Computed values

We ran r²SCAN shifted to the HSE06 gap on TlZr$_2$TaO$_8$ (space group Cmmm) and found that its optical absorption edge at 1 μm⁻¹ (direct transitions only) is 3.90 eV, its theoretical absorption onset relative to the band gap is 0.67 eV, its optical absorption edge at 10 μm⁻¹ (direct transitions only) is 4.83 eV, its absorption coefficient at 589 nm from direct transitions is 0.00 per μm and its ideal solar cell efficiency for a 0.5 μm thick absorber with direct absorption only is 0.3 %.
We ran r²SCAN shifted to the HSE06 gap on SrInF$_5$ (space group C2/c) and found that its optical absorption edge at 1 μm⁻¹ (direct transitions only) is 6.96 eV, its theoretical absorption onset relative to the band gap is 0.11 eV, its optical absorption edge at 10 μm⁻¹ (direct transitions only) is 7.57 eV, its absorption coefficient at 589 nm from direct transitions is 0.00 per μm and its ideal solar cell efficiency for a 0.5 μm thick absorber with direct absorption only is 0.0 %.
When Cu$_3$(PO$_4$)$_2$ (cupric phosphate) (space group P2$_1$/c) is calculated with r²SCAN shifted to the HSE06 gap, the optical absorption edge at 1 μm⁻¹ (direct transitions only) is 3.91 eV, the theoretical absorption onset relative to the band gap is 0.05 eV, the optical absorption edge at 10 μm⁻¹ (direct transitions only) is 4.02 eV, the absorption coefficient at 589 nm from direct transitions is 0.00 per μm and the ideal solar cell efficiency for a 0.5 μm thick absorber with direct absorption only is 0.1 %.
We ran r²SCAN shifted to the HSE06 gap on Na$_3$Tm$_2$ScO$_6$ (space group C2/m) (remark: 4f levels left out) and found that its optical absorption edge at 1 μm⁻¹ (direct transitions only) is 6.30 eV, its theoretical absorption onset relative to the band gap is 0.16 eV, its optical absorption edge at 10 μm⁻¹ (direct transitions only) is 6.51 eV, its absorption coefficient at 589 nm from direct transitions is 0.00 per μm and its ideal solar cell efficiency for a 0.5 μm thick absorber with direct absorption only is 0.0 %.